Simulation summary

When As1 Pt1 Sc2 (space group Cmcm, No. 63) is calculated with r²SCAN, the volume of the unit cell is 316.8 Å³ and the number of atoms in the cell is 16.
We ran GAM on Ga1 Pd4 Sn1 Zn2 (space group P4/mmm, No. 123) and found that its unit cell volume is 126.7 Å³ and its number of formula units Z is 1.
We ran HSE06 on Cs2 Sr1 Te2 (space group Ibam, No. 72) and found that its conventional cell volume is 1095 Å³, its number of atoms in the cell is 20 and its volume per atom is 54.73 Å³.
When Ti6SiN4 (space group P63/mmc) is calculated with r²SCAN, the unit cell volume (Z = 2) is 247.9 Å³.
When Ta1 V2 W3 (space group P4/mmm, No. 123) is calculated with SevenNet-l3i5 (machine-learned potential), the unit cell volume (6 atoms) is 92.86 Å³ and the volume per atom is 15.48 Å³.
We ran r²SCAN+rVV10 on Cu1 H1 S1 (space group R3m, No. 160) and found that its cell volume V (hexagonal axes) is 124.7 Å³ and its number of atoms in the cell is 9.
When Ac1 B1 C2 N2 (space group P2$_{1}$/m, No. 11) is calculated with PBEsol, the volume of the conventional unit cell is 157.3 Å³ and the number of formula units Z is 2.
We ran r²SCAN on Ca1 Sb2 Sc1 (space group I4/mmm, No. 139) and found that its cell volume V (16 atoms) is 456.7 Å³.
When As2 Ca2 Cd1 (space group Cmc2$_{1}$, No. 36) is calculated with HSE06, the unit cell volume is 513.6 Å³ and the number of formula units Z is 4.
We ran r²SCAN on Ag1 Cu5 (space group P2/m, No. 10) and found that its volume of the conventional unit cell (Z = 1) is 74.94 Å³ and its volume per atom is 12.49 Å³.
When RbIrS2 (space group P-3m1) is calculated with r²SCAN, the conventional cell volume (4 atoms) is 85.80 Å³.
We ran r²SCAN+rVV10 on Cs1 K1 Sn2 (space group C2/c, No. 15) and found that its volume of the conventional unit cell is 1390 Å³ and its number of formula units Z is 8.